First-principles data

compound & space group & system & theory & Sommerfeld constant [mJ/(mol K²)] \\
\hline
Pt$_4$NbSe$_{10}$ & C2/m & - & PBEsol+DMFT & 12.71 \\
CrSi & P2$_1$/c & -3% [100] uniaxial strain & PBEsol+DMFT & 3.622 \\
PdCaN & P4$_2$/mmc & using the CaNiN cell parameters & PBEsol+DMFT & 2.100 \\
Y6Rh5Cu & Cmmm & (010) surface, 7.2 Å film & PBEsol+DMFT & 19.70 \\
Al$_4$Fe$_3$Ru & P4/mmm & - & PBEsol+DMFT & 40.888 \\
Ir$_5$Mo & Cmmm & - & PBEsol+DMFT & 10.920 \\
Ca2RuIrGaSi & Pmm2 & +6.75% shear strain between [010] and [100] & PBEsol+DMFT & 4.056 \\
FeAs4 & C2/m & (001) surface, 9.3 Å film & PBEsol+DMFT & 7.640 \\
AlNiSc$_2$ & P4/mmm & - & PBEsol+DMFT & 6.948 \\
CuTi$_6$TeSe & P-6 & - & PBEsol+DMFT & 15.498 \\
Ni5Au3 & Cmmm & - & PBEsol+DMFT & 118.80 \\
Fe6NiPtN2 & Fm-3m & - & PBEsol+DMFT & 207.8 \\